compound  space group  functional  result  observed
FeTi2Te4  C2/m  PBEsol+DMFT  Sommerfeld coefficient 30.198 mJ/(mol K²)  -
Ni2Al  Fd-3m  PBEsol+DMFT  Sommerfeld coefficient 11.859 mJ/(mol K²)  -
Nb4CuP  P4/mcc  r2SCAN  hull distance 94 meV atom⁻¹; cohesive energy E_c 5.90 eV/atom; DOS at the Fermi level 0.81 per eV per atom; bare Sommerfeld coefficient 11.52 mJ/(mol K²); density 8.15 g/cm³  -
PdPtAl4  P4/mmm  r2SCAN  mean linear expansion coefficient α at 300 K 8.617 10⁻⁶/K; overall Grueneisen parameter (T = 300 K) 1.532; C_p at 300 K 139.50 J/(mol K); third-law entropy at 298.15 K 172.98 J/(mol K)  -
Ca4Pd4Ge3  C2/c  r2SCAN  hull distance 0.0 meV atom⁻¹; cohesive energy E_c 4.15 eV/atom; DOS at the Fermi level 0.37 per eV per atom; bare Sommerfeld coefficient 9.5 mJ/(mol K²); density 5.92 g/cm³  -
Co4Pt3Pd2Ni  P4/mmm  PBEsol+DMFT  Sommerfeld coefficient 252.9 mJ/(mol K²)  -
SrRu2GeAs  I4mm  PBEsol+DMFT  Sommerfeld coefficient 6.340 mJ/(mol K²)  -
Pt5B2  C2/c  r2SCAN  hull distance 38 meV atom⁻¹; cohesive energy E_c 6.05 eV/atom; DOS at the Fermi level 0.37 per eV per atom; bare Sommerfeld coefficient 6.02 mJ/(mol K²); density 17.63 g/cm³; formation energy E_f calculated with spin–orbit coupling (SOC) -0.180 eV/atom  -
CrNi  P4/mmm  PBEsol+DMFT  Sommerfeld coefficient 8.366 mJ/(mol K²)  -
Hf2Zn3Al  P6_3/mmc  r2SCAN  hull distance 1 meV atom⁻¹; cohesive energy E_c 3.82 eV/atom; DOS at the Fermi level 0.50 per eV per atom; bare Sommerfeld coefficient 7.02 mJ/(mol K²); density 9.85 g/cm³; formation energy E_f calculated with spin–orbit coupling (SOC) -0.360 eV/atom  -
CuMgCoF6  C2/c  r2SCAN+U  vibrational entropy at 50 K 10.8 J/(mol K); vibrational entropy at 100 K 45.9 J/(mol K); vibrational entropy at 200 K 129.6 J/(mol K); vibrational entropy at 298 K 198.9 J/(mol K); vibrational entropy at 600 K 342.0 J/(mol K); vibrational entropy at 1000 K 452.7 J/(mol K)  -
Mn  P6_3/mmc  r2SCAN  hull distance 135 meV atom⁻¹; cohesive energy E_c 3.09 eV/atom; DOS at the Fermi level 0.78 per eV per atom; bare Sommerfeld coefficient 1.84 mJ/(mol K²); density 6.77 g/cm³  Mn (I-43m): cohesive energy = 67.7 kcal/mol (298 K), Sommerfeld coefficient = 14 mJ/(mol K²) (low-temperature calorimetry), density = 7.3 g/cm³ (near STP)
Nb2V5Cu3  Pmma  PET-OMat, harmonic, at constant volume, on a structure that the potential relaxed and DFT didn't  lattice specific heat C_v at 298 K (harmonic phonons, ML potential) 232 J/(mol K)  -
NbRu3Ge2  P4/mmm  r2SCAN  hull distance 113 meV atom⁻¹; cohesive energy E_c 5.77 eV/atom; DOS at the Fermi level 0.56 per eV per atom; bare Sommerfeld coefficient 7.98 mJ/(mol K²); density 10.48 g/cm³  -
HfScNi2Al10  I4/mmm  PBEsol+DMFT  Sommerfeld coefficient 12.85 mJ/(mol K²)  -
SrCa2Se3  P-3m1  PET-OMAD-S (machine-learned potential)  lowest ω_opt(Γ) (< 0 if imaginary) 84.97 cm^-1; mean linear expansion coefficient α at 300 K 16.06 10⁻⁶/K; linear thermal expansivity normal to the c-axis at 300 K 16.03 10⁻⁶/K; c-axis coefficient of thermal expansion (CTE) at 300 K 16.11 10⁻⁶/K; overall Grueneisen parameter (T = 300 K) 1.547; C_p at 300 K 147.18 J/(mol K)  -
MgXe2  P4/nmm  r2SCAN+rVV10  hull distance 306 meV atom⁻¹; cohesive energy E_c 0.41 eV/atom; DOS at the Fermi level 0.19 per eV per atom; bare Sommerfeld coefficient 1.35 mJ/(mol K²); density 3.23 g/cm³; formation energy E_f calculated with spin–orbit coupling (SOC) 0.187 eV/atom  -
UScTc2  P4/mmm  r2SCAN  hull distance 77 meV atom⁻¹; cohesive energy E_c 5.75 eV/atom; DOS at the Fermi level 0.82 per eV per atom; bare Sommerfeld coefficient 7.76 mJ/(mol K²); density 11.06 g/cm³; formation energy E_f calculated with spin–orbit coupling (SOC) -0.309 eV/atom  -
K2YHfS4  P2/m  r2SCAN  hull distance 41 meV atom⁻¹; cohesive energy E_c 4.91 eV/atom; DOS at the Fermi level 0.31 per eV per atom; bare Sommerfeld coefficient 5.84 mJ/(mol K²); density 4.13 g/cm³; formation energy E_f calculated with spin–orbit coupling (SOC) -1.909 eV/atom  -
LaAgOS  P4/nmm  r2SCAN  lowest ω_opt(Γ) (< 0 if imaginary) 32.79 cm^-1; mean linear expansion coefficient α at 300 K 16.41 10⁻⁶/K; overall Grueneisen parameter (T = 300 K) 1.878; C_p at 300 K 93.28 J/(mol K); third-law entropy at 298.15 K 134.36 J/(mol K)  -
SrAu3Sc4O12  Im-3  r2SCAN  hull distance 63 meV atom⁻¹; cohesive energy E_c 5.44 eV/atom; DOS at the Fermi level 0.39 per eV per atom; bare Sommerfeld coefficient 18.2 mJ/(mol K²); density 7.21 g/cm³; formation energy E_f calculated with spin–orbit coupling (SOC) -2.340 eV/atom  -
Lu2VO5  Pnma  PET-OMat, harmonic, at constant volume, on a structure that the potential relaxed and DFT didn't  lattice specific heat C_v at 298 K (harmonic phonons, ML potential) 155.2 J/(mol K)  -
CaCu2Si  R3m  r2SCAN  hull distance 53 meV atom⁻¹; cohesive energy E_c 3.93 eV/atom; DOS at the Fermi level 0.42 per eV per atom; bare Sommerfeld coefficient 3.92 mJ/(mol K²); density 4.42 g/cm³  -
LiTiO2  P-4m2  r2SCAN, harmonic  r2SCAN phonon entropy S_ph(298 K) 62.8 J/(mol K); r2SCAN wavenumber of the highest optical mode at Γ excluding the non-analytical term 653 cm^-1; largest imaginary phonon frequency (r2SCAN, given as negative, 0 if none) 0 cm^-1; min ω_opt(Γ) (r2SCAN, < 0 if imaginary) 156 cm^-1; average phonon frequency (r2SCAN) 367 cm^-1; vibrational zero-point energy at the r²SCAN level 68.2 meV atom⁻¹  -